Calculated properties

According to PET-OMAD-S (machine-learned potential), O9 Re1 W2 [Cmmm] has a lowest zone-center optical phonon frequency (negative if imaginary) of -54.63 cm⁻¹.
At the SevenNet-l3i5 (machine-learned potential) level, HfRu2MoO8 [P2/m] shows a lowest zone-center optical phonon frequency (negative if imaginary) of 78.40 cm⁻¹.
At the SevenNet-0 (machine-learned potential) level, S1 Se1 Zn2 [P3m1] ((0001) in-plane biaxial strain of +1.6%) shows a lowest zone-center optical phonon frequency (negative if imaginary) of 67.73 cm⁻¹.
At the GGA-PBEsol level, NaTlO2 [R-3m] (-2% biaxial strain in the (0001) plane) shows a lowest zone-center optical phonon frequency (negative if imaginary) of 137.9 cm⁻¹, a κ_l,avg (300 K) of 6.423 W/m-K, a κ_ph(300 K) perpendicular to the c axis of 7.444 W/m-K, a κ_ph ∥ c at 300 K of 4.383 W/m-K and an orientation-averaged phonon thermal conductivity at 300 K for isotopically pure material of 6.433 W/m-K.
According to CHGNet 0.3.0 (machine-learned potential), niccolite (nickel arsenide) (+1.5% axial strain along [0001] at fixed cross-section) has a lowest zone-center optical phonon frequency (negative if imaginary) of -44.21 cm⁻¹.
At the GGA-PBE level, Cd1 Hg4 S5 [I4̄m2] shows a lowest zone-center optical phonon frequency (negative if imaginary) of 23.66 cm⁻¹.
At the GGA-PBEsol level, Al1 In1 N2 [R3̄m] shows a lowest zone-center optical phonon frequency (negative if imaginary) of 109.2 cm⁻¹, a κ_l,avg (300 K) of 8.236 W/m-K, a κ_ph(300 K) perpendicular to the c axis of 8.890 W/m-K, a κ_ph ∥ c at 300 K of 6.928 W/m-K and an orientation-averaged phonon thermal conductivity at 300 K for isotopically pure material of 8.243 W/m-K.
According to GGA-PBEsol, CdO [Fm-3m] (-1.5% biaxial strain in the (111) plane) has a lowest zone-center optical phonon frequency (negative if imaginary) of 260.2 cm⁻¹.
According to r²SCAN, delta-tungsten carbide ((101̄0)-plane biaxial strain: +2.25%, cell clamped out of plane) has a lowest zone-center optical phonon frequency (negative if imaginary) of 491.7 cm⁻¹.
At the SevenNet-0+D3(BJ) (machine-learned potential) level, C1 Cd1 S3 [R3̄c] shows a lowest zone-center optical phonon frequency (negative if imaginary) of -55.49 cm⁻¹.
At the EDIP (force field) level, 2H-SiC [P63mc] (-0.75% biaxial strain in the (10-10) plane) shows a lowest zone-center optical phonon frequency (negative if imaginary) of 308.8 cm⁻¹.
According to GGA-PBEsol, sulvanite copper niobium sulfide has a lowest zone-center optical phonon frequency (negative if imaginary) of 91.88 cm⁻¹, an average electronic part of the relative permittivity of 6.708, a n_avg (long-wavelength limit, mean over directions) of 2.590 and a double refraction (n_e − n_o) of 0.000.
According to GGA-PBEsol, Ag2CuSn [I-4m2] has a lowest zone-center optical phonon frequency (negative if imaginary) of 89.70 cm⁻¹, a phonon contribution to the basal-plane electrical resistivity at 300 K of 8.191 micro-ohm cm, a c-axis electron-phonon resistivity at 300 K of 13.61 micro-ohm cm, an electron-phonon coupling constant λ of 0.333 and an electron mean free path at 300 K of 13.72 nm.
According to r²SCAN, purple plague (AuAl₂) has a lowest zone-center optical phonon frequency (negative if imaginary) of 230.3 cm⁻¹, an electron-phonon coupling constant λ of 0.351 and an electron mean free path at 300 K of 18.36 nm.
At the GGA-PBEsol level, Nb2 Ru3 Ta1 [P4/mmm] shows a lowest zone-center optical phonon frequency (negative if imaginary) of -78.62 cm⁻¹.
According to PET-OMAD-S (machine-learned potential), TiCuAl4 [I4/mmm] has a lowest zone-center optical phonon frequency (negative if imaginary) of 55.08 cm⁻¹.
According to GGA-PBEsol, rutile ZnF2 [P42/mnm] (at 6 GPa) has a lowest zone-center optical phonon frequency (negative if imaginary) of -46.01 cm⁻¹.
According to PET-OMat-S (machine-learned potential), α-lithium oxide has a lowest zone-center optical phonon frequency (negative if imaginary) of 440.6 cm⁻¹, a κ_l,avg (300 K) of 20.45 W/m-K and an orientation-averaged phonon thermal conductivity at 300 K for isotopically pure material of 21.17 W/m-K.
At the GGA-PBEsol level, C2 Hf1 Ta1 [P3̄m1] shows a lowest zone-center optical phonon frequency (negative if imaginary) of 45.79 cm⁻¹, a phonon contribution to the basal-plane electrical resistivity at 300 K of 35.63 micro-ohm cm, a c-axis electron-phonon resistivity at 300 K of 28.99 micro-ohm cm, an electron-phonon coupling constant λ of 0.735 and an electron mean free path at 300 K of 4.222 nm.
At the GGA-PBEsol level, Li2 Na1 P1 [Fm3̄m] shows a lowest zone-center optical phonon frequency (negative if imaginary) of 191.5 cm⁻¹, an average electronic part of the relative permittivity of 6.934, a κ_l,avg (300 K) of 2.632 W/m-K, an orientation-averaged phonon thermal conductivity at 300 K for isotopically pure material of 2.666 W/m-K, a n_avg (long-wavelength limit, mean over directions) of 2.633 and a double refraction (n_e − n_o) of 0.000.
At the GGA-PBEsol level, In1 Lu2 N3 [P3̄m1] shows a lowest zone-center optical phonon frequency (negative if imaginary) of 84.42 cm⁻¹, an average electronic part of the relative permittivity of 9.426, a κ_l,avg (300 K) of 14.30 W/m-K, a κ_ph(300 K) perpendicular to the c axis of 15.81 W/m-K, a κ_ph ∥ c at 300 K of 11.29 W/m-K and an orientation-averaged phonon thermal conductivity at 300 K for isotopically pure material of 14.32 W/m-K.
According to GGA-PBEsol, AlB2-type scandium diboride [P6/mmm] ((101̄0) in-plane biaxial strain of +0.8%) has a lowest zone-center optical phonon frequency (negative if imaginary) of 415.9 cm⁻¹, an electron-phonon coupling constant λ of 0.309 and an electron mean free path at 300 K of 13.18 nm.
At the r²SCAN+rVV10 level, Al2NP [R3m] shows a lowest zone-center optical phonon frequency (negative if imaginary) of 160.6 cm⁻¹.
At the GGA-PBEsol level, TiMo3Al2C2 [P3m1] shows a lowest zone-center optical phonon frequency (negative if imaginary) of 84.88 cm⁻¹, a phonon contribution to the basal-plane electrical resistivity at 300 K of 13.48 micro-ohm cm, a c-axis electron-phonon resistivity at 300 K of 194.8 micro-ohm cm, an electron-phonon coupling constant λ of 0.277 and an electron mean free path at 300 K of 8.434 nm.
According to GGA-PBEsol, K₂PtBr₄ (potassium tetrabromoplatinate(II)) [P4/mmm] ((001) in-plane biaxial strain of +2%) has a lowest zone-center optical phonon frequency (negative if imaginary) of 44.89 cm⁻¹.
According to DFT-LDA, Al2 As1 P1 [R3̄m] has a lowest zone-center optical phonon frequency (negative if imaginary) of 139.6 cm⁻¹.
At the GGA-PBEsol level, Au2 Na1 Sb1 [Fm3̄m] shows a lowest zone-center optical phonon frequency (negative if imaginary) of 44.56 cm⁻¹.
At the GGA-PBEsol level, B1 Ga1 P1 Sb1 [P3m1] ((0001) in-plane biaxial strain of +1%) shows a lowest zone-center optical phonon frequency (negative if imaginary) of 72.86 cm⁻¹, a κ_l,avg (300 K) of 63.99 W/m-K, a κ_ph(300 K) perpendicular to the c axis of 69.99 W/m-K, a κ_ph ∥ c at 300 K of 51.99 W/m-K and an orientation-averaged phonon thermal conductivity at 300 K for isotopically pure material of 67.35 W/m-K.
At the GGA-PBEsol level, KTaO₃ (potassium tantalate) [Pm3̄m] ((001) in-plane biaxial strain of +1%) shows a lowest zone-center optical phonon frequency (negative if imaginary) of -100.7 cm⁻¹.
At the CHGNet 0.3.0 (machine-learned potential) level, Na2CrFeF6 [C2/m] shows a lowest zone-center optical phonon frequency (negative if imaginary) of -236.9 cm⁻¹.
According to SevenNet-l3i5+D3(BJ) (machine-learned potential), LiBiCl4 [C2/m] has a lowest zone-center optical phonon frequency (negative if imaginary) of 61.34 cm⁻¹.
According to Tersoff (force field), wurtzite zinc oxide [P6₃mc] has a lowest zone-center optical phonon frequency (negative if imaginary) of 115.8 cm⁻¹.